{"formula": "ThP2", "sg": "Pnma", "xc": "DFT (r2SCAN)", "cell volume V (12 atoms) [Å³]": 264.1}
{"formula": "CaFe2Ga9", "sg": "P6/mmm", "xc": "DFT (r2SCAN)", "cell volume V [Å³]": 201.7, "number of formula units Z": 1}
{"formula": "MgTaRh₂", "sg": "Fm3̄m", "xc": "DFT (PBEsol)", "cell volume V (16 atoms) [Å³]": 240.6}
{"formula": "CsMg2RhTa3O11(OH)", "sg": "P-1", "xc": "DFT (r2SCAN)", "cell volume V [Å³]": 511.6, "number of formula units Z": 2}
{"formula": "NaLaHf₂O₆", "sg": "I4̄2m", "xc": "DFT (r2SCAN)", "cell volume V [Å³]": 263.4, "number of formula units Z": 2}
{"formula": "AlSnF7", "sg": "Imma", "xc": "DFT (r2SCAN)", "cell volume V (36 atoms) [Å³]": 510.1, "volume per atom [Å³]": 14.17}
{"formula": "Fe₂P₂N₃Br₃", "sg": "P1", "xc": "rVV10", "cell volume V (10 atoms) [Å³]": 204.7}
{"formula": "Mg₃AgAu", "sg": "C2/m", "xc": "DFT (r2SCAN)", "cell volume V [Å³]": 371.4, "number of formula units Z": 4, "volume per atom [Å³]": 18.57}
{"formula": "MnPd₂Pt₈", "sg": "C2/m", "xc": "DFT (r2SCAN)", "cell volume V [Å³]": 332.2, "number of atoms in the cell": 22}
{"formula": "Pd2AuSn", "sg": "Fm-3m", "xc": "DFT (r2SCAN)", "cell volume V [Å³]": 269.1, "number of formula units Z": 4}
{"formula": "Y₂CoCuO₆", "sg": "R3̄", "xc": "PET-OMat-S (machine-learned potential)", "cell volume V (hexagonal axes, Z = 3) [Å³]": 324.5, "volume per atom [Å³]": 10.82}
{"formula": "Cs2BeSiO4", "sg": "F-43m", "xc": "DFT (r2SCAN)", "cell volume V (Z = 4) [Å³]": 463.0}
{"formula": "HfZr₂MoN₄", "sg": "P6̄m2", "xc": "PET-MAD-S 1.6 (machine-learned potential)", "cell volume V (8 atoms) [Å³]": 90.36}
{"formula": "Hf₂ZrN₄", "sg": "Cmcm", "xc": "hybrid DFT (HSE06)", "cell volume V [Å³]": 330.7, "number of formula units Z": 4}
{"formula": "HgSnCl₆", "sg": "R3̄", "xc": "DFT (LDA)", "cell volume V (hexagonal axes) [Å³]": 564.3, "number of formula units Z": 3}
{"formula": "rock-salt SrS", "xc": "DFT (PBE)", "cell volume V (Z = 4) [Å³]": 222.2}
{"formula": "Y2PtTe", "sg": "R3m", "xc": "PET-OMat-S (machine-learned potential)", "cell volume V (hexagonal axes, 12 atoms) [Å³]": 330.8}
{"formula": "In₂GaPSb₂", "sg": "P3m1", "xc": "DFT (PBEsol)", "cell volume V [Å³]": 176.8, "number of atoms in the cell": 6}
{"formula": "Na2PbSe2O8", "sg": "R-3m", "xc": "MACE-MPA-0 (machine-learned potential)", "cell volume V (hexagonal axes, Z = 3) [Å³]": 570.1, "volume per atom [Å³]": 14.62}
{"formula": "Sc₂FeRh", "sg": "P4/mmm", "xc": "DFT (r2SCAN)", "cell volume V [Å³]": 66.96, "number of formula units Z": 1}
{"formula": "Mg₂Ge", "sg": "P6̄2m", "xc": "LAK", "cell volume V (Z = 3) [Å³]": 180.0, "volume per atom [Å³]": 20.00}
{"formula": "Bi3InS6", "sg": "P21/m", "xc": "DFT (r2SCAN)", "cell volume V (20 atoms) [Å³]": 535.6}
{"formula": "BaIn₂SiS₆", "sg": "Cc", "xc": "r2SCAN+rVV10", "cell volume V [Å³]": 1023, "number of atoms in the cell": 40, "volume per atom [Å³]": 25.57}
{"formula": "LiSc₃O₄", "sg": "I4/mmm", "xc": "DFT (r2SCAN)", "cell volume V [Å³]": 165.6, "number of formula units Z": 2}
{"formula": "DyNi2Si2", "sg": "I4/mmm", "xc": "DFT (r2SCAN)", "cell volume V [Å³]": 147.1, "number of atoms in the cell": 10, "volume per atom [Å³]": 14.71}
{"formula": "Ag₃Ga₂", "sg": "P3̄m1", "xc": "DFT (PBEsol)", "cell volume V [Å³]": 91.38, "number of atoms in the cell": 5}
{"formula": "CuPt₃CrS₅", "sg": "C2/m", "xc": "r2SCAN+rVV10", "cell volume V (Z = 8) [Å³]": 1445}
{"formula": "ScSe", "sg": "Cmcm", "xc": "PET-MAD-S 1.6 (machine-learned potential)", "cell volume V (16 atoms) [Å³]": 325.4, "volume per atom [Å³]": 20.33}
{"formula": "CoCu₄₉Ge₆", "sg": "Pmm2", "xc": "DFT (r2SCAN)", "cell volume V [Å³]": 659.7, "number of formula units Z": 1, "volume per atom [Å³]": 11.78}
{"formula": "K₃CdPu₂O₉", "sg": "P3̄m1", "xc": "DFT (r2SCAN)", "cell volume V (Z = 1) [Å³]": 226.8, "volume per atom [Å³]": 15.12}
{"formula": "BaZrAs2O8", "sg": "C2/m", "xc": "hybrid DFT (HSE06)", "cell volume V (24 atoms) [Å³]": 391.7}
{"formula": "CeCu6O8Cl", "sg": "Fm-3m", "xc": "DFT (r2SCAN)", "cell volume V (64 atoms) [Å³]": 794.9}